DFT results

## Cu$_{2}$ZrHf [Cm], (1 1 0) slab
DFT (r2SCAN) results
surface energy: 1.79 J/m²

## BeCu$_{2}$GeSe$_{4}$ [I$\bar{4}$], (1 1 2) slab
r2SCAN+rVV10 results
remark: may be polar
surface energy: 0.67 J/m²

## inverse Heusler GaCoFe$_{2}$, (1 1 0) slab
DFT (r2SCAN) results
surface energy: 1.95 J/m²

## CsPrS2 [R-3m], (10-17) surface
r2SCAN+rVV10 results
surface energy: 0.51 J/m²